Simulation summary

Calculations on t-ZrO₂ with r²SCAN yield a unit cell volume (Z = 2) of 67.81 Å³.
With r²SCAN, we obtain for HfZrAu6 [C2/m] a unit cell volume of 291.0 Å³ and a number of formula units Z of 2.
With CHGNet 0.3.0 (machine-learned potential), we obtain for IrF₄ [Fdd2] (remark: doubtful: it relaxed to a cell whose proportions differ from the given one's by over 8%) a unit cell volume (40 atoms) of 566.2 Å³.
With r²SCAN, we obtain for Al₂SrBa₂N₄ [Pnn2] a unit cell volume (36 atoms) of 614.9 Å³.
With r²SCAN, we obtain for AuCs₂PBr₆ [P4/mmm] a unit cell volume of 319.1 Å³ and a number of formula units Z of 1.
Calculations on Zn₄Y₃CsSe₂ [R3̄m] with r²SCAN yield a unit cell volume (hexagonal axes) of 761.4 Å³ and a number of atoms in the cell of 30.
With PET-MAD-S 1.6 (machine-learned potential), we obtain for A15 Nb₃Si a unit cell volume (Z = 2) of 133.5 Å³.
Calculations on MgAgLuCl₆ [P312] with r2SCAN+rVV10 yield a unit cell volume of 219.9 Å³ and a number of atoms in the cell of 9.
With r2SCAN+rVV10, we obtain for Au₃PTe₄ [Pmn2₁] a unit cell volume of 460.5 Å³ and a number of formula units Z of 2.
With r²SCAN, we obtain for RhVSi [Pnma] a unit cell volume (12 atoms) of 165.0 Å³.
With PET-OMat-S (machine-learned potential), we obtain for AuAgY₂Ba₂Te₆ [Amm2] a unit cell volume of 790.0 Å³ and a number of atoms in the cell of 24.
Calculations on SnCdS2 [P4mm] with rev-vdW-DF2 yield a unit cell volume of 97.72 Å³ and a number of formula units Z of 1.
Calculations on GaIn₂Sc₂La [I4/mmm] with PBEsol yield a unit cell volume of 550.3 Å³ and a number of atoms in the cell of 24.
Calculations on PdPt3Si8 [C2/m] with GAM yield a unit cell volume (24 atoms) of 369.4 Å³.
Calculations on CdPb₃Se₄ [C2/m] with SevenNet-0 (machine-learned potential) yield a unit cell volume (Z = 2) of 453.6 Å³ and a volume per atom of 28.35 Å³.
With HISS, we obtain for Cd₈Pt₃Cu [Pm3̄m] a unit cell volume of 258.7 Å³ and a number of formula units Z of 1.